First-principles data

When Fr₂KAmCl₆ (francium potassium americium chloride) (Fm3̄m) is calculated with r2SCAN+rVV10, the conventional cell volume (Z = 4) is 1419 Å³.
We ran PET-OMAD-S (machine-learned potential) on CsO₃I (R3m) and found that its unit cell volume (hexagonal axes, 15 atoms) is 293.1 Å³.
When Mo₅ReAsTe₇ (P1̄) is calculated with r2SCAN, the cell volume V (Z = 2) is 721.6 Å³ and the volume per atom is 25.77 Å³.
We ran r2SCAN on CrZr15O7N17 (P1) and found that its cell volume is 516.8 Å³ and its number of formula units Z is 1.